Formula  Symmetry  Functional  Remark  Result
PdK₃F₆  P2₁/c  HSE06 hybrid DFT  -  largest magnitude of the magnetisation integrated over one Pd-centred atomic sphere 0.62 μ_B; largest magnitude of the magnetisation integrated over one F-centred atomic sphere 0.12 μ_B
RhNa₂H₂F₈  C2/m  HSE06 hybrid DFT  -  largest magnitude of the magnetisation integrated over one Rh-centred atomic sphere 0.61 μ_B
TaSeS  P-3m1  HSE06 hybrid DFT  -  largest magnitude of the magnetisation integrated over one Ta-centred atomic sphere 0.39 μ_B
CoK₃Br₅  I4/mcm  HSE06 hybrid DFT  -  largest magnitude of the magnetisation integrated over one Co-centred atomic sphere 2.60 μ_B
Li2Ba2PtO6  R-3m  HSE06 hybrid DFT  -  largest magnitude of the magnetisation integrated over one Pt-centred atomic sphere 0.67 μ_B; largest magnitude of the magnetisation integrated over one O-centred atomic sphere 0.16 μ_B
BiCrP₂O₈  P-3m1  HSE06 hybrid DFT  -  largest magnitude of the magnetisation integrated over one Cr-centred atomic sphere 2.43 μ_B
Ba4YRe2O12  R-3m  HSE06 hybrid DFT  -  largest magnitude of the magnetisation integrated over one Re-centred atomic sphere 0.22 μ_B
Fe₄DyBaO₇  P1  HSE06 hybrid DFT  4f moments left out  largest magnitude of the magnetisation integrated over one Fe-centred atomic sphere 3.77 μ_B; largest magnitude of the magnetisation integrated over one O-centred atomic sphere 0.22 μ_B
FeLi₃F₆  Pna2₁  HSE06 hybrid DFT  -  largest magnitude of the magnetisation integrated over one Fe-centred atomic sphere 4.11 μ_B; largest magnitude of the magnetisation integrated over one F-centred atomic sphere 0.10 μ_B
TlCdFeF6  P-31c  HSE06 hybrid DFT  -  largest magnitude of the magnetisation integrated over one Fe-centred atomic sphere 4.13 μ_B
NaCuPd2F8  P-1  HSE06 hybrid DFT  -  largest magnitude of the magnetisation integrated over one Cu-centred atomic sphere 0.83 μ_B; largest magnitude of the magnetisation integrated over one Pd-centred atomic sphere 0.30 μ_B
TlMn3Br8  R-3m  HSE06 hybrid DFT  -  largest magnitude of the magnetisation integrated over one Mn-centred atomic sphere 4.57 μ_B; largest magnitude of the magnetisation integrated over one Tl-centred atomic sphere 0.27 μ_B
FeNiKF₆  P312  HSE06 hybrid DFT  -  largest magnitude of the magnetisation integrated over one Fe-centred atomic sphere 4.13 μ_B; largest magnitude of the magnetisation integrated over one Ni-centred atomic sphere 1.76 μ_B
TiNi₂Te₃  P2₁/m  HSE06 hybrid DFT  -  largest magnitude of the magnetisation integrated over one Ni-centred atomic sphere 0.88 μ_B
NbCoBa₄O₈  Cmmm  HSE06 hybrid DFT  -  largest magnitude of the magnetisation integrated over one Co-centred atomic sphere 3.03 μ_B; largest magnitude of the magnetisation integrated over one O-centred atomic sphere 0.22 μ_B
CoSr₂PoO₆  P2₁/c  HSE06 hybrid DFT  -  largest magnitude of the magnetisation integrated over one Co-centred atomic sphere 2.58 μ_B
MnHfSnO6  P42nm  HSE06 hybrid DFT  -  largest magnitude of the magnetisation integrated over one Mn-centred atomic sphere 2.67 μ_B
Fr2MgZn3F12  R-3m  HSE06 hybrid DFT  -  largest magnitude of the magnetisation integrated over one Zn-centred atomic sphere 0.21 μ_B; largest magnitude of the magnetisation integrated over one F-centred atomic sphere 0.14 μ_B
BiFr₂F₆  P-3m1  HSE06 hybrid DFT  -  largest magnitude of the magnetisation integrated over one Bi-centred atomic sphere 0.15 μ_B; largest magnitude of the magnetisation integrated over one F-centred atomic sphere 0.12 μ_B
CoCO3  Pnma  HSE06 hybrid DFT  -  largest magnitude of the magnetisation integrated over one Co-centred atomic sphere 2.64 μ_B
RbYCo2Cl8  C2/m  HSE06 hybrid DFT  -  largest magnitude of the magnetisation integrated over one Co-centred atomic sphere 2.58 μ_B
BaYCuCoO5  P4/nmm  HSE06 hybrid DFT  -  largest magnitude of the magnetisation integrated over one Co-centred atomic sphere 2.82 μ_B; largest magnitude of the magnetisation integrated over one Cu-centred atomic sphere 0.68 μ_B; largest magnitude of the magnetisation integrated over one O-centred atomic sphere 0.30 μ_B
TiCe₂LiO₆  P2₁/c  HSE06 hybrid DFT  -  largest magnitude of the magnetisation integrated over one Ce-centred atomic sphere 0.61 μ_B
Cd3CoCl8  R-3m  HSE06 hybrid DFT  -  largest magnitude of the magnetisation integrated over one Co-centred atomic sphere 2.71 μ_B
RhZnMgO₄  Imma  HSE06 hybrid DFT  -  largest magnitude of the magnetisation integrated over one Rh-centred atomic sphere 0.58 μ_B
MnK₃Cl₇  P4/mbm  HSE06 hybrid DFT  -  largest magnitude of the magnetisation integrated over one Mn-centred atomic sphere 3.15 μ_B
U₂MgBa₃O₉  P-3m1  HSE06 hybrid DFT  -  largest magnitude of the magnetisation integrated over one U-centred atomic sphere 0.86 μ_B
NbZnSr₂O₆  P2₁/c  HSE06 hybrid DFT  -  largest magnitude of the magnetisation integrated over one O-centred atomic sphere 0.16 μ_B; largest magnitude of the magnetisation integrated over one Zn-centred atomic sphere 0.12 μ_B
ordered Rb₁.₅K₀.₅RhO₃  C2/m  HSE06 hybrid DFT  -  largest magnitude of the magnetisation integrated over one Rh-centred atomic sphere 0.44 μ_B; largest magnitude of the magnetisation integrated over one O-centred atomic sphere 0.19 μ_B
AuCrS₂O₈  C2/m  HSE06 hybrid DFT  -  largest magnitude of the magnetisation integrated over one Cr-centred atomic sphere 2.45 μ_B
Na3YF7  Cm  HSE06 hybrid DFT  -  largest magnitude of the magnetisation integrated over one F-centred atomic sphere 0.27 μ_B
Cd(O2)Cl2  C2/m  HSE06 hybrid DFT  -  largest magnitude of the magnetisation integrated over one O-centred atomic sphere 0.56 μ_B